Calculated properties

STAS (Sr$_{3}$Al$_{3}$TaSi$_{2}$O$_{14}$), at 600 K
functional: r2SCAN
frequency below which heat is carried (50%): 65 cm-1
frequency below which heat is carried (90%): 437 cm-1

orthorhombic Ti$_{5}$O [Immm]
functional: r2SCAN
volume: 14.9 Å³ per atom